tetragonal CuTl3P2Te2 (space group No. 115) was studied in PET-MAD-S 1.6 (machine-learned potential), where its lowest Γ-point phonon frequency excluding acoustic modes (imaginary reported as negative) equals 31.99 cm-1, its average lattice thermal conductivity at room temperature equals 5.759 W/(m·K), its κ_lat ⊥ c at room temperature equals 6.220 W/(m·K), its lattice thermal conductivity parallel to c (300 K) equals 4.838 W/(m·K) and its average κL at room temperature (isotopically pure) equals 5.812 W/(m·K).
Within HSE06+D3(BJ), hexagonal TiSe2 (space group No. 186) (-0.8% (0001) biaxial strain) is found to have a lowest Γ-point phonon frequency excluding acoustic modes (imaginary reported as negative) of 30.34 cm-1.